Calculations on Sr4(CN2)N2 (Pnma) with r2SCAN yield a unit cell volume (36 atoms) of 675.0 Å³.

Calculations on spinel CdSc₂S₄ with r²SCAN+rVV10 yield a unit cell volume (56 atoms) of 1238 Å³.

Calculations on monoclinic Pb₂InNbO₆ (P2₁/c, no. 14) with r2SCAN yield a unit cell volume (40 atoms) of 558.4 Å³.

With HSE06, we obtain for monoclinic Cu₄SnSiS₆ (Cm, no. 8) a unit cell volume of 459.0 Å³, a number of formula units Z of 2 and a volume per atom of 19.12 Å³.

With PBE+D3(BJ), we obtain for trigonal Sn₄S₄Se₃Te (P3m1, no. 156) a unit cell volume (12 atoms) of 293.8 Å³ and a volume per atom of 24.49 Å³.

With HSE06, we obtain for monoclinic Pb₃Cd₂S₅ (C2/m, no. 12) a unit cell volume (20 atoms) of 483.2 Å³ and a volume per atom of 24.16 Å³.

Calculations on tetragonal ScZrAu₆ (P4/mmm, no. 123) with r²SCAN+SOC yield a unit cell volume (Z = 1) of 147.1 Å³.

With r2SCAN, we obtain for Li8Ga3 (R-3m) a unit cell volume (hexagonal axes, Z = 3) of 519.4 Å³.

With r2SCAN, we obtain for SrRh2Si (P63/mmc) a unit cell volume of 426.7 Å³ and a number of atoms in the cell of 24.

With HSE06, we obtain for trigonal Na₂Mg₆(CO₃)₇ (P-3c1, no. 165) a unit cell volume (Z = 2) of 693.4 Å³.

Calculations on orthorhombic ordered CaGa₀.₇₅Al₀.₂₅ (Pmm2, no. 25) with r2SCAN yield a unit cell volume (8 atoms) of 209.6 Å³.

With PBEsol+D3, we obtain for hexagonal LaFBr₂ (P6₃/mmc, no. 194) a unit cell volume of 203.1 Å³ and a number of atoms in the cell of 8.

With HSE06, we obtain for tetragonal CdInAlTe₄ (I-4, no. 82) a unit cell volume of 489.5 Å³ and a number of formula units Z of 2.

With LDA, we obtain for monoclinic InTe (C2/m, no. 12) a unit cell volume of 236.0 Å³ and a number of formula units Z of 4.

Calculations on tetragonal Cu₂SeS (P4/nmm, no. 129) with r2SCAN yield a unit cell volume of 149.2 Å³ and a number of formula units Z of 2.

Calculations on corundum-type Mg₄Ta₂O₉ with SevenNet-0 (machine-learned potential) yield a unit cell volume (30 atoms) of 334.1 Å³.

Calculations on cubic MnRhPtZn (F-43m, no. 216) with r²SCAN-L yield a unit cell volume (Z = 4) of 227.6 Å³.

With r²SCAN+rVV10, we obtain for orthorhombic Si₃As₂S₃ (Cmc2₁, no. 36) a unit cell volume of 692.5 Å³, a number of atoms in the cell of 32 and a volume per atom of 21.64 Å³.

Calculations on chalcopyrite MgSiP2 (I-42d) with PET-OMat-S (machine-learned potential) yield a unit cell volume of 338.8 Å³ and a number of atoms in the cell of 16.

Calculations on ZnGeSi2P4 (I-4) with PBE yield a unit cell volume (Z = 2) of 324.9 Å³.

With rev-vdW-DF2, we obtain for Hg3P2Cl2 (P-1) a unit cell volume (7 atoms) of 188.6 Å³ and a volume per atom of 26.94 Å³.

With r2SCAN, we obtain for scheelite-type SrMoO₄ a unit cell volume of 351.1 Å³ and a number of formula units Z of 4.

Calculations on tetragonal Ba₂CuAuO₄ (P4/mmm, no. 123) with GAM yield a unit cell volume of 146.6 Å³ and a number of formula units Z of 1.

Calculations on hexagonal Sc₂ReOs₃ (P6₃/mmc, no. 194) with PBEsol yield a unit cell volume (Z = 2) of 197.0 Å³ and a volume per atom of 16.42 Å³.

Calculations on tetragonal Nb₂Rh₂InSb (I-42d, no. 122) with r2SCAN yield a unit cell volume (24 atoms) of 468.8 Å³ and a volume per atom of 19.53 Å³.

Calculations on Mo2CuNiAl8 (P4/mmm) with r2SCAN yield a unit cell volume (Z = 1) of 207.6 Å³.

With HSE06, we obtain for triclinic Ir₄BiSb₃P₄ (P1, no. 1) a unit cell volume of 223.4 Å³ and a number of formula units Z of 1.

Calculations on hexagonal PuI₂ (P6₃mc, no. 186) with r²SCAN+rVV10 yield a unit cell volume (6 atoms) of 231.4 Å³.

With r²SCAN+rVV10, we obtain for triclinic Ag₄Hg₃Sn₂Se₉ (P1, no. 1) a unit cell volume of 486.4 Å³, a number of formula units Z of 1 and a volume per atom of 27.02 Å³.

Calculations on rhombohedral HfTa₂MoC₄ (R3m, no. 160) with PBEsol yield a unit cell volume (hexagonal axes) of 264.5 Å³, a number of atoms in the cell of 24 and a volume per atom of 11.02 Å³.

Calculations on hexagonal CsZnP (P-6m2, no. 187) with PBEsol yield a unit cell volume of 81.99 Å³, a number of atoms in the cell of 3 and a volume per atom of 27.33 Å³.

With r2SCAN, we obtain for triclinic Hg₆ZnCdTe₈ (P1, no. 1) a unit cell volume (16 atoms) of 553.7 Å³ and a volume per atom of 34.61 Å³.